DFT results

When C20H12Ag2O4 (space group C2/c) is calculated with r2SCAN+rVV10, the calculated bandgap is 2.65 eV. When a Nb-for-Ti substitution (Nb(Ti)) in GeO₄Ti (space group P2₁/c) is calculated with r2SCAN with HSE06 band edges (remark: further charges may be stable), the ZPL (h⁺ capture at q = 0) is 2.76 eV, the structural relaxation energy after a defect of charge 0 captures a hole is 0.66 eV, the average phonon energy ⟨ħω⟩ for hole trapping at a defect of charge 0 is 86 meV, the PL peak position for radiative hole capture by the 0 charge state is 2.10 eV and the FWHM at 300 K of the luminescence from hole capture by a centre of charge 0 is 0.58 eV. When Au₄La₃Y (space group P4/mmm) is calculated with DFT (r2SCAN), the La 5d PDOS at E_F (states/eV/La atom) is 1.01, the La 4f PDOS at E_F (states/eV/La atom) is 0.13, the Y 4d PDOS at E_F (states/eV/Y atom) is 0.74 and the Au 5d PDOS at E_F (states/eV/Au atom) is 0.090. We ran r2SCAN+rVV10 on AlCsS₄Th (space group P2₁/m) and found that its ΔE_f is -1.85 eV/atom. We ran DFT (r2SCAN) on Sr2RhPt (space group Amm2) and found that its CIELAB lightness is 69, its CIE 1976 a* coordinate is 3, its CIE 1976 b* coordinate is -3 and its chroma in the CIE L*a*b* colour space is 4. When the (101̄0) surface of As₇Nb₉Pd (space group P6̄) (outermost layer Nb (out of NbAs), subsurface Nb) is calculated with DFT (r2SCAN), the WF is 3.66 eV. When Ge₂LiSbTe₄ (space group R3m) is calculated with r2SCAN+rVV10, the mean atomic volume is 27.4 Å³/atom. When a W-for-Ta substitution (W(Ta)) in AsCNbTa (space group P6₃mc) (1/8 substitution) is calculated with DFT (r2SCAN), the cell length a is 3.336 Å, the c lattice constant is 11.82 Å, the avg. dopant–NN distance (3 neighbors) is 2.170 Å and the volume change per atom is -0.357 %. When B₄Nb₂Ti (space group Immm) is calculated with DFT (r2SCAN), the electronic density of states at the Fermi level N(E_F) is 0.18 per eV per atom. When Ba₂BiGe₃Zn₄ (space group P4̄m2) is calculated with DFT (r2SCAN), the plasma frequency is 4.71 eV, the root-mean-square Fermi velocity is 9.79 ×10⁵ m/s, the ρ_0λ product is 24.0 ×10⁻¹⁶ Ω m², the lowest Drude plasma frequency is 1.19 eV, the highest plasma frequency ω_p in any direction is 5.71 eV and the product of resistivity and electron mean free path along the most favourable axis is 16.6 ×10⁻¹⁶ Ω m². We ran DFT (r2SCAN) on AuNV₃ (space group Pm3̄m) and found that its abs(m_spin) on V (SOC) is 1.11 μB. When an interstitial Zn atom (Znᵢ) in AlNi₆Ta (space group P6₃/mmc) is calculated with DFT (r2SCAN) (remark: with one Ni atom pushed out of its site, with the framework broken), the binding energy E_b of one inserted Zn atom is -4.21 eV. When CePuO5 (space group C2/c) is calculated with r2SCAN+U, the ΔE_f is -2.98 eV/atom. When Ni₆VW (space group Pmm2) is calculated with DFT (r2SCAN), the modulus of rigidity is 99.0 GPa, the Young's modulus (Y) is 263 GPa, the Poisson ratio (ν) is 0.33, the density is 10.8 g/cm3, the bulk modulus under hydrostatic loading is 254 GPa and the Ranganathan–Ostoja-Starzewski anisotropy index is 0.54. When Cu₂MgY (space group Fm3̄m) is calculated with DFT (r2SCAN), the imaginary part of the dielectric constant due to interband transitions at 3 eV is 9.3 and the imaginary part of the dielectric constant due to interband transitions at 5 eV is 6.0. We ran r2SCAN shifted to the HSE06 gap+SOC on Li3Bi2ScS6 (space group C2/m) and found that its calculated absorption onset energy minus bandgap is 0.46 eV, its threshold energy for direct absorption of 10 per micrometer is 2.42 eV, its α at 589 nm (direct transitions only) is 0.00 per μm and its ideal solar cell efficiency for a 0.5 μm thick absorber with direct absorption only is 12.9 %.